DFT-PBEsol run on Eu2Rh4AsP3 (Amm2) finished: transverse speed of sound in a polycrystal = 2.839 km/s, elastic Debye temperature = 373.5 K
DFT-PBEsol run on Na2YSbTe4 (P2/m) finished: transverse speed of sound in a polycrystal = 1.879 km/s, elastic Debye temperature = 198.2 K
DFT-r2SCAN run on triclinic ZnCdMgTe3 (P1) finished: transverse speed of sound in a polycrystal = 1.827 km/s, elastic Debye temperature = 191.2 K
DFT-PBEsol run on tetragonal Cr2LaSiGeC (P4mm) finished: transverse speed of sound in a polycrystal = 4.180 km/s, elastic Debye temperature = 563.8 K
DFT-PBEsol run on tetragonal Au5Cr (P4/mmm) (remark: not the ground state) finished: transverse speed of sound in a polycrystal = 1.332 km/s, elastic Debye temperature = 176.2 K
DFT-PBEsol run on monoclinic CaSrBa2S4 (P2/m) finished: transverse speed of sound in a polycrystal = 2.763 km/s, elastic Debye temperature = 300.9 K
optB88-vdW run on orthorhombic CaBa3Te4 (Cmmm) finished: transverse speed of sound in a polycrystal = 1.972 km/s, elastic Debye temperature = 189.3 K
DFT (LDA) run on orthorhombic Li2K2SeS (Imma) finished: transverse speed of sound in a polycrystal = 2.675 km/s, elastic Debye temperature = 319.8 K
MACE-MPA-0 (machine-learned potential) run on cubic RbCsSiH6 (F-43m) finished: transverse speed of sound in a polycrystal = 1.062 km/s, elastic Debye temperature = 140.6 K
DFT-PBEsol run on cubic Ba4Te3O (Pm-3m) finished: transverse speed of sound in a polycrystal = 1.969 km/s, elastic Debye temperature = 193.7 K
DFT-PBEsol run on triclinic copper(II) niobate (P-1) (remark: not the ground state) finished: transverse speed of sound in a polycrystal = 3.115 km/s, elastic Debye temperature = 447.8 K
SevenNet-l3i5 (machine-learned potential) run on triclinic PbB2ZrS3O3 (P1) finished: transverse speed of sound in a polycrystal = 2.119 km/s, elastic Debye temperature = 267.9 K
DFT-PBEsol run on RbInI2 (C2/c) finished: transverse speed of sound in a polycrystal = 1.019 km/s, elastic Debye temperature = 96.62 K
DFT-r2SCAN run on orthorhombic Au2TaMg (Pmmm) finished: transverse speed of sound in a polycrystal = 1.879 km/s, elastic Debye temperature = 242.5 K
DFT-HSE06 run on W2SiGe (P2/m) finished: transverse speed of sound in a polycrystal = 2.424 km/s, elastic Debye temperature = 329.9 K
PET-MAD-S 1.6 (machine-learned potential) run on orthorhombic PbSi2Ge3 (C222) finished: transverse speed of sound in a polycrystal = 2.535 km/s, elastic Debye temperature = 289.2 K